First-principles data

| compound | space group | method | remark | result |
|---|---|---|---|---|
| tetragonal NbWO₅ | I4mm, #107 | PET-OMat-S (machine-learned potential) | - | unit cell volume 269.8 Å³; number of formula units Z 2 |
| thortveitite-type scandium digermanate | - | CHGNet 0.3.0+D3(BJ) (machine-learned potential) | - | conventional cell volume (22 atoms) 277.6 Å³ |
| monoclinic Cd₃SSe₂ | Cm, #8 | TM | - | volume of the conventional unit cell 328.3 Å³; number of formula units Z 2 |
| kesterite CZGeS | I4̄, #82 | SCAN | - | volume of the conventional unit cell 294.7 Å³; number of atoms in the cell 16 |
| tetragonal Ag₂CuRu | I4̄m2, #119 | PET-OMat-S (machine-learned potential) | - | conventional cell volume (Z = 2) 123.5 Å³; volume per atom 15.44 Å³ |
| trigonal KAu₂Zn₂ | P3̄m1, #164 | r2SCAN meta-GGA | - | unit cell volume (Z = 1) 126.8 Å³ |
| orthorhombic Rh₃CuSn₂ | Cmmm, #65 | DFT (PBEsol) | - | cell volume V 181.7 Å³; number of formula units Z 2 |
| monoclinic InGaB₂N₄ | Pm, #6 | r2SCAN meta-GGA | - | conventional cell volume 84.35 Å³; number of formula units Z 1; volume per atom 10.54 Å³ |
| tetragonal ordered RhZn₀.₅Mg₀.₅ | P4/mmm, #123 | DFT (PBEsol) | - | volume of the unit cell 55.58 Å³; number of atoms in the cell 4 |
| orthorhombic Hf₂Zn₃ | Cmcm, #63 | r2SCAN meta-GGA | - | unit-cell volume (20 atoms) 343.6 Å³ |
| monoclinic PdAg₂ | C2/m, #12 | r2SCAN meta-GGA | - | cell volume V (Z = 4) 196.4 Å³ |
| rhombohedral MgRuF₆ | R3̄, #148 | r2SCAN meta-GGA | - | unit-cell volume (hexagonal axes, Z = 3) 300.5 Å³; volume per atom 12.52 Å³ |
| Ge7Sn2Si | Imm2 | GFN1-xTB (tight binding) | - | cell volume 508.0 Å³; number of formula units Z 2 |
| Tl2FBr | P4/mmm | DFT (PBEsol) | - | unit cell volume (Z = 1) 120.2 Å³ |
| tetragonal BaCuSeF | P4/nmm, #129 | DFT-LDA | - | cell volume V (Z = 2) 151.5 Å³ |
| orthorhombic Mn₂Cr₆Co | Immm, #71 | r2SCAN meta-GGA | doubtful | unit cell volume (Z = 2) 240.4 Å³ |